First-principles data

- RbZnCl$_3$ (Cmcm): r²SCAN V/N 29.7 Å^3/atom